DFT results

With r2SCAN, we obtain for cubic Ir3W (#221) an electron-phonon interaction constant lambda of 0.533 and an electron mean free path λ (300 K) of 5.125 nm.

Calculations on orthorhombic Pt2YZn3 (#44) with r2SCAN yield an electron-phonon interaction constant lambda of 0.465 and an electron mean free path λ (300 K) of 6.223 nm.